Computed values

## Ni2GaSeS2 (P1)
hybrid DFT (HSE06) results
calculated minimum direct energy gap: 1.32 eV

## SnIr2TeS2 (P21)
hybrid DFT (HSE06) results
calculated minimum direct energy gap: 1.08 eV

## cubic Sr2ZrGeO6 (Fm-3m)
hybrid DFT (HSE06) results
calculated minimum direct energy gap: 5.93 eV
calculated energy gap including spin-orbit interaction: 5.90 eV

## monoclinic Tl3CeSb2Se6 (C2/m)
hybrid DFT (HSE06) results
calculated minimum direct energy gap: 1.29 eV

## Li6SbOF (F-43m)
hybrid DFT (HSE06) results
calculated minimum direct energy gap: 1.54 eV
calculated energy gap including spin-orbit interaction: 1.40 eV

## monoclinic Tl3Ca2US6 (C2/m)
r2SCAN+rVV10 results
calculated minimum direct energy gap: 1.45 eV
calculated energy gap including spin-orbit interaction: 1.22 eV

## monoclinic Ba3PaPu2O9 (C2/m)
hybrid DFT (HSE06) results
calculated minimum direct energy gap: 0.92 eV

## monoclinic Rb2KGaBr4 (P2/m)
hybrid DFT (HSE06) results
calculated minimum direct energy gap: 4.32 eV
calculated energy gap including spin-orbit interaction: 4.16 eV